Computed values

Crystal	Space group	Method	VBM-referenced center of mass of the occupied Te 5p partial DOS [eV]
BiTl3Sb2Te6	C2/m, No. 12	r2SCAN+rVV10	-2.62